We ran OFR2 on intermetallic CrAl2 (P6/mmm) and found that its formation energy is 0.1 eV per atom.
We ran DFT-PBEsol on intermetallic ScTiFe2 (P4/mmm) and found that its net magnetic moment is 0.1 μB per atom.
When Ni4CoO8 (C2/m) is calculated with r²SCAN+U, the bulk over shear modulus is 1.83, the longitudinal sound speed is 6.52 km/s, the transverse sound speed is 3.66 km/s, the mean sound speed is 4.07 km/s, the Debye temperature is 564 K and the minimum lattice thermal conductivity is 1.7 W/(m K).
When melt-quenched amorphous Hf-Ti-Al-O (cation ratio Hf:Ti:Al = 76:13:11) is calculated with r²SCAN+rVV10 (remark: a learned potential made the glass), the electronic dielectric constant is 4.40 and the static dielectric constant is 21.1.
When the lithium cadmium chromium chloride Li2CdCrCl6 (P1) is calculated with r²SCAN+U, the electron mass (along c) is 2.2 m_e.
When chalcopyrite MgGeAs2(001) on a tetragonal ZnSnAs2(100) substrate is calculated with r²SCAN+rVV10, the work of separation is 2.06 J/m² and the shortest distance across is 2.40 Å.
We ran DFT-HSE06 on a disordered solid solution of Cu2MgSiSe1.5S2.5 (Pmn21) and found that its calculated band gap with spin-orbit coupling is 2.67 eV and its calculated gap bowing is 0.13 eV.
When Sr2NdCu2NbO8 (I4/mcm) is calculated with r²SCAN+U, the net moment without 4f moments is 0.00 μB per formula unit.
We ran DFT-r2SCAN on a neutral Cr monovacancy (V_Cr) in praseodymium chromium boride PrCr2B6 (Immm) (Cr-rich limit) and found that its formation energy is 2.7 eV.
We ran DFT-r2SCAN on NiZn3 (P63/mmc) and found that its interband ε2 (0.5 eV) is 35, its interband ε2 (0.75 eV) is 40, its interband ε2 (1 eV) is 17, its interband ε2 (1.25 eV) is 7.7, its interband ε2 (1.5 eV) is 7.3 and its interband ε2 (2 eV) is 7.7.
When the 99Ru Mössbauer parameters of strontium tin ruthenium oxide Sr4SnRuO8 (P4/mmm) is calculated with DFT-r2SCAN, the isomer shift against Ru metal (Ru) is -0.33 mm/s, the quadrupole coupling (Ru) is -0.50 mm/s, the field gradient Vzz (Ru) is -6.48 ×10²¹ V/m² and the field gradient's asymmetry (Ru) is 0.00.
We ran DFT-r2SCAN on the cesium potassium rhodium fluoride Cs2KRhF6 (Fm-3m) and found that its electron density of states mass is 7.1 m_e, its effective density of conduction states at 300 K is 4.8e+20 per cm³, its distance to the next conduction band is 0.05 eV, its hole mass is 38 m_e, its hole density of states mass is 50 m_e and its effective density of valence states at 300 K is 8.9e+21 per cm³.